Calculated properties

formula, symmetry, case, functional, theoretical signed energy gap E_g including SOC (negative for overlapping bands) [eV]
1T-stannic selenide, No. 164, -, r2SCAN's bands with HSE06's correction to the gap (with spin-orbit coupling), 1.24
Hg2O, P-1, "temperature: 600, doping: 20", DFT (r2SCAN), 0.50